Simulation summary

| compound | space group | system | theory | remark | result |
|---|---|---|---|---|---|
| TiPd$_4$In$_3$ | P4/mmm | - | r2SCAN | - | density of states at the Fermi level 0.56 per eV per atom |
| BaPd2Sn5 | Immm | - | r2SCAN | - | CIE L* 85; a* (CIELAB colour) 0.00; color parameter b* 5; colour coordinate C* (CIELAB) 5 |
| Zr2Pt2InSb | I-42d | - | r2SCAN | signs depend on the cell's orientation | piezoelectric polarisation per unit strain, e$_{14}$ 0.04 C m⁻²; piezoelectric polarisation per unit strain, e$_{36}$ 0.04 C m⁻² |
| NpAgSb$_2$ | P4/nmm | - | r2SCAN | - | average Bader volume per Np atom 22.9 Å³; average Bader volume per Ag atom 20.0 Å³; average Bader volume per Sb atom 29.2 Å³ |
| Si$_{17}$Te$_{56}$Se$_{27}$ glass | - | - | r2SCAN+rVV10 | a learned potential made the glass; its conductivities tend to be high | amorphous limit of thermal conductivity (Cahill–Pohl) at 300 K 0.23 W/m·K; Cahill-Pohl minimum thermal conductivity at high temperature 0.23 W/m·K; longitudinal sound velocity v$_l$ 2.16 km/s; transverse elastic wave velocity 1.16 km/s |
| Lu$_2$AuCuGe$_2$ | P3m1 | - | PBEsol | doubtful | c-axis unscreened plasma energy 1.247 eV; ρ$_{0λ}$ along c 133.1 10⁻¹⁶ Ω m² |
| ZrNbCu2Si4 | P4mm | - | r2SCAN | - | unscreened Drude ħω_p 3.05 eV; lowest unscreened intraband plasma energy over electric-field directions 1.68 eV; position of the lowest plasmon resonance 18.82 eV; solar absorptivity of the opaque material 46 %; visible light transmittance of a 10 nm film 20 %; spectral width of the indefinite-permittivity range 0.06 eV |
| Ge$_{10}$Se$_{62}$Te$_{28}$ glass | - | - | r2SCAN with HSE06's shift | a learned potential made the glass | n(1550 nm) 3.215 |
| AgAuAl$_2$O$_4$ | P$\bar{6}$m2 | - | r2SCAN | - | square root of the per-axis mean-square displacement (MSD) of Ag at 298 K 0.077 Å; square root of the per-axis mean-square displacement (MSD) of Au at 298 K 0.066 Å; square root of the per-axis mean-square displacement (MSD) of Al at 298 K 0.061 Å; square root of the per-axis mean-square displacement (MSD) of O at 298 K 0.066 Å |
| Gd$_3$AlC | Pm$\bar{3}$m | - | r2SCAN | - | square root of the per-axis mean-square displacement (MSD) of Gd at 298 K 0.099 Å; square root of the per-axis mean-square displacement (MSD) of Al at 298 K 0.102 Å; square root of the per-axis mean-square displacement (MSD) of C at 298 K 0.080 Å |
| Ni$_2$CoTeO$_6$ | R3 | - | r2SCAN+U | - | occupation n_3d per Ni atom 8.2; occupied Ni 3d band center relative to the valence band maximum -2.69 eV; occupation n_3d per Co atom 7.2; occupied Co 3d band center relative to the valence band maximum -2.49 eV; occupation n_5s per Te atom 0.7; occupied Te 5s band center relative to the valence band maximum -10.21 eV |
| BaAlSn$_3$ | I4mm | - | r2SCAN | - | CIE L* 81; a* (CIELAB colour) 0.00; color parameter b* -4; colour coordinate C* (CIELAB) 4 |
| TiTaNb$_3$Te$_2$Se$_6$ | P6$_3$/mmc | double counting: fixed, kelvin: 600 | PBEsol+DMFT at 600 K with a fixed double counting | - | minimum of the magnetic-ion character at the VBM and at the CBM (DMFT, 0 if gapless or if the gap is set by a wide band) 0.00 % |
| V$_6$AuAl$_5$ | Immm | - | r2SCAN | - | formation energy per atom -0.37 eV/atom |
| CsTlRhCl$_6$ | P312 | - | r2SCAN+rVV10 | - | electron effective mass m* 34.00 mₑ |
| MgFe(SeO$_4$)$_2$ | I$\bar{4}$m2 | - | r2SCAN+U | - | linear pressure coefficient of E$_g$ -24.9 meV/GPa; calculated derivative of the band gap with respect to ln V 2.14 eV; calculated logarithmic volume derivative of the minimum direct bandgap 1.87 eV; volume scaling exponent of the magnetic moment 0.02; hydrostatic bulk modulus 85.8 GPa |
| SnGeSTe | Pm | -0.5% biaxial strain in the (100) plane | optB86b-vdW | - | volume 27.7 Å³/atom |
| YMgNi4 | F-43m | - | r2SCAN | the magnetic order is undecided | largest local moment 0.16 μ_B; μ$_{0M}$ 0.07 T; modulus of the electron spin polarization P(E$_F$) 26 %; energy change from FM to the most stable non-FM ordering 1 meV per magnetic atom |
| Y3Cu2Al | P4/mmm | - | r2SCAN | - | occupation n_4d per Y atom 2.2; occupied Y 4d band center relative to the Fermi level -1.98 eV; occupation n_3d per Cu atom 9.7; occupied Cu 3d band center relative to the Fermi level -3.16 eV; occupation n_3p per Al atom 2.3; occupied Al 3p band center relative to the Fermi level -1.99 eV |
| SrCa3Sn2 | Pmc21 | - | r2SCAN | - | frequency of the highest polar LO mode 207 cm-1 |
| Ti$_2$Mn | I4/mmm | - | r2SCAN | - | volume scaling exponent of the magnetic moment 5.10; hydrostatic bulk modulus 130 GPa |
| Ba$_2$Cu$_2$NpS$_5$ | C2/m | - | r2SCAN | - | ΔE$_{hull}$ 0.0 meV atom⁻¹; cohesive energy (E$_{coh}$) 4.83 eV/atom; ρ 5.68 g cm⁻³; spin-orbit-corrected formation energy per atom -1.710 eV/atom |
| Ba$_2$ZrTiO$_6$ | Fm$\bar{3}$m | $\mathrm{V_{Zr}}$ | r2SCAN with HSE06 band edges | - | number of unpaired electrons per defect of charge +2 0.00; number of unpaired electrons per defect of charge +1 1; number of unpaired electrons per defect of charge 0 0.00; number of unpaired electrons per defect of charge -4 0.00 |
| SrMg$_5$TeSe$_5$ | P1 | - | r2SCAN | - | directional harmonic mean hole mass ⟨1/m$_h$*⟩⁻¹ 0.468 mₑ; alloy formation enthalpy from the C2/m parent compounds SrMg$_5$Te$_6$ and SrMg$_5$Se$_6$ 16.69 meV atom⁻¹ |
| In$_2$N | I4$_1$/amd | - | r2SCAN | - | N(E) within ~0.2 eV of E$_F$ 0.432 states/eV per atom |
| SrMg$_5$Si$_2$ (121) | Immm | - | r2SCAN | - | E$_{vac}$ − E$_F$ 3.65 eV |
| Ca2Pd3Ga2 | C2/m | - | r2SCAN | - | ε″ (interband, 3 eV) 8.5; ε″ (interband, 5 eV) 4.4 |
| Ga$_3$AlAs$_3$Sb | Cm | - | GAM | - | power reflection coefficient at 589 nm 43.03 %; refractive index n (λ = 589 nm) 4.166; extinction coefficient k at 589 nm 1.601; refractive index n (λ = 193 nm) 0.890; extinction coefficient k at 193 nm 2.301 |
| Ta$_2$Ga | P6$_3$/mmc | - | PET-OMat-S (machine-learned potential) | - | formation energy per atom -0.10 eV/atom |
| FeSnF$_6$·6H$_2$O | R$\bar{3}$ | - | r2SCAN+U+rVV10 shifted to the HSE06 gap | - | n$_o$(589 nm) 1.42; refractive index n in the crystallographic c direction at λ = 589 nm 1.45 |
| SrIn$_4$ | C2/m | - | r2SCAN | - | ρ × λ (worst axis) 42.0 ×10⁻¹⁶ Ω m² |
| YPt3Ga2 | P63/mmc | - | r2SCAN | - | ħω_p 5.15 eV; root mean square (RMS) electron velocity on the Fermi surface 7.06 ×10⁵ m/s; ρλ 14.5 ×10⁻¹⁶ Ω m²; lowest Drude plasma frequency 4.26 eV; maximum plasma energy ħω_p 5.55 eV; ρλ along the most favorable axis 12.9 ×10⁻¹⁶ Ω m² |